Simulation summary

| Formula | Space group | Method | Stiffness coefficient c$_{11}$ [GPa] | Stiffness coefficient c$_{12}$ [GPa] | Stiffness coefficient c$_{13}$ [GPa] | Stiffness coefficient c$_{22}$ [GPa] | Stiffness coefficient c$_{23}$ [GPa] | Stiffness coefficient c$_{33}$ [GPa] |
|---|---|---|---|---|---|---|---|---|
| In$_2$Ag$_2$SiSe$_6$ | Cc, #9 | r2SCAN+rVV10 | 63.9 | 28.6 | 20.2 | 52.2 | 26.3 | 63.0 |